DFT results

Calculations on orthorhombic Sc2HfIr3Ge3 (Amm2) with r2SCAN meta-GGA yield a wavelength of the reflectance dip of 490 nm and a reflectance at the local minimum of the reflection spectrum of 41 %.

With r2SCAN+rVV10, we obtain for orthorhombic Sr2Pd3Sb3 (Immm) a wavelength of the reflectance dip of 550 nm and a reflectance at the local minimum of the reflection spectrum of 39 %.

Calculations on tetragonal HfRh5Ge (P4/mmm) with r2SCAN meta-GGA yield a wavelength of the reflectance dip of 570 nm and a reflectance at the local minimum of the reflection spectrum of 49 %.

Calculations on hexagonal SrPd6As4 (P-6m2) with r2SCAN meta-GGA yield a wavelength of the reflectance dip of 470 nm and a reflectance at the local minimum of the reflection spectrum of 39 %.

Calculations on trigonal Ti3Te4Se2 (P3m1) with r2SCAN+rVV10 yield a wavelength of the reflectance dip of 460 nm and a reflectance at the local minimum of the reflection spectrum of 32 %.

Calculations on ScHfAl6 (P4/mmm) with r2SCAN meta-GGA yield a wavelength of the reflectance dip of 720 nm and a reflectance at the local minimum of the reflection spectrum of 46 %.

With r2SCAN meta-GGA, we obtain for monoclinic Ca4IrGa (C2/c) a wavelength of the reflectance dip of 410 nm and a reflectance at the local minimum of the reflection spectrum of 40 %.

Calculations on orthorhombic La2PtIn (Cmcm) with r2SCAN meta-GGA yield a wavelength of the reflectance dip of 400 nm and a reflectance at the local minimum of the reflection spectrum of 34 %.

With r2SCAN meta-GGA, we obtain for cubic AgCo2Se4 (Fd-3m) a wavelength of the reflectance dip of 390 nm and a reflectance at the local minimum of the reflection spectrum of 36 %.

Calculations on orthorhombic Ca2Ir2Pt (Immm) with r2SCAN meta-GGA yield a wavelength of the reflectance dip of 560 nm and a reflectance at the local minimum of the reflection spectrum of 44 %.

With r2SCAN meta-GGA, we obtain for Ni2In2Ga (Immm) a wavelength of the reflectance dip of 470 nm and a reflectance at the local minimum of the reflection spectrum of 46 %.

Calculations on rhombohedral YCo2Ga (R-3m) with r2SCAN meta-GGA yield a wavelength of the reflectance dip of 700 nm and a reflectance at the local minimum of the reflection spectrum of 54 %.